Simulation summary

compound; symmetry; case; observed; method; remark; result
SnMg2GeO6; Amm2; superlattice with 2/2 periodicity; -; DFT-r2SCAN; -; median energy of the optical transitions 10.62 eV
Nb2CrCN2; Immm; +1.5% (010) biaxial strain; -; DFT-PBEsol; doubtful; energy relative to the unstrained cell 8.167 meV/atom
D024 Pd3Zr; P6_3/mmc; -; a = 5.623, c = 9.254 Å (TiNi3 type); revTPSS; -; "lattice constant a 5.612 Å; lattice constant c 9.217 Å"
MoSc6O12; R-3; hole transport; -; HSE06 with spin–orbit coupling; -; "Seebeck coefficient at 300 K (doping 1e+18 per cm³) 644 μV/K; Seebeck coefficient at 300 K (doping 1e+19 per cm³) 448 μV/K; Seebeck coefficient at 300 K (doping 1e+20 per cm³) 270 μV/K; Seebeck coefficient at 300 K (doping 1e+21 per cm³) 132 μV/K"
MgSb2S4; C2/m; -; -; DFT-HSE06; -; calculated band gap 2.15 eV
Y8SiAs3Te4; R-3m; -; -; r2SCAN+rVV10; -; "field gradient Vzz (Si) 0.34 ×10²¹ V/m²; field gradient's asymmetry (Si) 0.00; field gradient Vzz (As) 0.84 ×10²¹ V/m²; field gradient's asymmetry (As) 0.83; quadrupole coupling size (As) 6.35 MHz; highest NQR line (As) 3.52 MHz"
NaTl-type LiGa(100) contact to cubic SiC2N4(100); -; -; -; r2SCAN+rVV10 with HSE06 band edges; this method failed a lab check: a barrier's change between two metals on one substrate; "electron barrier 1.77 eV; hole barrier 3.79 eV"
AlVWO6; P-31c; -; -; r2SCAN+U; -; net moment 0.00 μB/atom
AlIn6Sb7; R3m; uniaxially strained by +1% along [0001]; -; DFT-r2SCAN; -; calculated band gap 0.15 eV
La5CoAg2; Pbam; -; -; DFT-r2SCAN; -; volume 30.1 Å³/atom
BaCu2O3; Cmmm; at 600 K; -; DFT-r2SCAN; -; "frequency below which heat is carried in 100 nm grains (50%) 81 cm-1; frequency below which heat is carried in 100 nm grains (90%) 264 cm-1"
HfNi4Hg; F-43m; -; -; DFT (LDA); -; density of states within about 0.4 eV of the Fermi level 0.720 states/eV per atom
Al2Sr3Si4; C2/m; -; -; DFT-r2SCAN; -; resistivity times mean free path along worst axis 521 ×10⁻¹⁶ Ω m²
Bi2Sn; R-3m; start: HSE06; -; G0W0 from HSE06 with spin-orbit coupling; -; "margin of the class by G0W0 0.02 eV; inversion energy by G0W0 (negative if inverted) -0.66 eV; lasting inversion energy by G0W0 -0.02 eV"
Pd3Ni2; C2/c; -; -; PBEsol+DMFT at 600 K with a fixed double counting; -; magnetic ions' share of the states at the poorer edge of the gap by DMFT, taken as 0 if there is no gap or a wide band sets it 0.00 %
Al2Ga6Ca; Immm; -; -; DFT-r2SCAN; -; "unscreened plasma energy of free electrons 5.53 eV; least unscreened plasma energy over polarisations 4.70 eV; lowest plasmon 13.64 eV; plasmonic quality −ε1/ε2 at 633 nm 0.19; sunlight absorbed by an opaque piece 30 %; daylight through a 10 nm film 10 %"
CdGe0.25Si0.75P2; I-42d; randomly substituted solid solution; -; DFT-r2SCAN; -; "mixing energy 0.9 meV/atom; interaction parameter 0.019 eV per shared site; density 4.12 g/cm³; volume above Vegard's law 0.0 %"
La3Si2O8Cl; C2/c; CB electrons; -; r2SCAN with spin–orbit coupling; The electrons are so heavy that they may hop rather than move in bands, which the calculation assumes; "Seebeck coefficient at 900 K (doping 1e+18 per cm³) -868 μV/K; Seebeck coefficient at 900 K (doping 1e+19 per cm³) -669 μV/K; Seebeck coefficient at 900 K (doping 1e+20 per cm³) -471 μV/K; Seebeck coefficient at 900 K (doping 1e+21 per cm³) -271 μV/K"
Ag2SrBa; Amm2; -; -; DFT-r2SCAN; -; "interband ε2 (0.5 eV) 41; interband ε2 (0.75 eV) 41; interband ε2 (1 eV) 23; interband ε2 (1.25 eV) 17; interband ε2 (1.5 eV) 13; interband ε2 (2 eV) 8.5"
AgSrP; P6_3/mmc; V_{P}, under the most favorable growth conditions for the defect; -; r2SCAN with HSE06 band edges; -; formation energy with Fermi level in mid gap 1.81 eV
Sn0.881Ge0.119O2; P42/mnm; random alloy; -; DFT-r2SCAN; -; energy of formation -1.85 eV/atom
MgRh3B; Amm2; -; -; DFT-r2SCAN; -; "unscreened plasma energy of free electrons 5.30 eV; least unscreened plasma energy over polarisations 4.71 eV; lowest plasmon 13.72 eV; plasmonic quality −ε1/ε2 at 633 nm 0.18; sunlight absorbed by an opaque piece 34 %; daylight through a 10 nm film 25 %"
V3CoO8; P1; -; -; r2SCAN+U; -; "electrons per atom (filled shells, Co 3d) 7.1; band centre from the valence band top (filled shells, Co 3d) -3.75 eV; electrons per atom (filled shells, V 3d) 2.9; band centre from the valence band top (filled shells, V 3d) -5.02 eV; electrons per atom (filled shells, O 2p) 4.8; band centre from the valence band top (filled shells, O 2p) -4.37 eV"
Ca7Ge3N2; Cmmm; -; -; DFT-r2SCAN; -; energy of formation -0.86 eV/atom